Computed values

formula & space group & system & theory & result \\
\hline
Ca2NiGe & R3m, rhombohedral & - & r2SCAN+rVV10 & DOS(EF) 0.61 per eV per atom \\
Na2ThP2 & P-3m1 & +4.5% uniaxial strain along [0001] & r2SCAN+SOC & total energy per atom referenced to zero strain 7.386 meV/atom; σ (uniaxial, tension positive) 1.978 GPa \\
Sc2AgGa3 & Pmm2, orthorhombic & - & r2SCAN & elastic stiffness C44 63.0 GPa; elastic stiffness C55 58.2 GPa; elastic stiffness C66 62.5 GPa \\
Pd3GaSn2 & Cmcm, orthorhombic & - & r2SCAN & EFG Vzz (Ga) -4.49 ×10²¹ V/m²; asymmetry parameter η of the Ga EFG tensor 0.01; Ga quadrupolar coupling constant CQ (absolute value) 18.6 MHz; highest-frequency Ga NQR line 9.29 MHz; EFG Vzz (Sn) -7.06 ×10²¹ V/m²; asymmetry parameter η of the Sn EFG tensor 0.80 \\
TiPtCu4 & F-43m, cubic & tantalum-for-titanium substitution, sublattice concentration 1/4 & r2SCAN-L & density of states within about 0.4 eV of the Fermi energy 0.481 states/eV per atom \\
TaRuSb & F-43m, cubic & - & r2SCAN & elastic stiffness C11 293 GPa; elastic stiffness C12 141 GPa; elastic stiffness C44 79.0 GPa \\
MgZn2Se3 & P-4m2, tetragonal & - & PBEsol & orientationally averaged refractive index in the long-wavelength limit 2.528 \\
Ti3Zn2Ge & P4/mmm & - & SOGGA & formation energy -0.3 eV atom⁻¹ \\
TiRhAs & F-43m, cubic & - & r2SCAN & per-axis rms displacement of Ti atoms from equilibrium at 298 K 0.066 Å; per-axis rms displacement of Rh atoms from equilibrium at 298 K 0.066 Å; per-axis rms displacement of As atoms from equilibrium at 298 K 0.067 Å \\
Ta2Cu & I4/mcm, tetragonal & - & r2SCAN & maximum ρλ over the transport axes 15.3 ×10⁻¹⁶ Ω m² \\
WMoNiRu & Pmmm, orthorhombic & - & r2SCAN & spectral extent of optical hyperbolicity 0.00 eV; average interband contribution to Im(ε) in the 800–2500 nm range 57 \\
Pd13Sn2 & P-1, triclinic & - & r2SCAN & 4d-projected electron count per Pd site in the occupied bands 9.3; Pd 4d-band center vs. EF (occupied states) -2.51 eV; 5s-projected electron count per Sn site in the occupied bands 1.3; Sn 5s-band center vs. EF (occupied states) -8.27 eV; 5p-projected electron count per Sn site in the occupied bands 2.4; Sn 5p-band center vs. EF (occupied states) -4.16 eV \\